Computed values

Within r²SCAN, a pair made of an In-on-Sn substitution and an In-on-Sn substitution in rutile SnO2 is found to have a lowest calculated energy vs. the NN pair (charge -2, separation 4.76 Å) of -0.15 eV.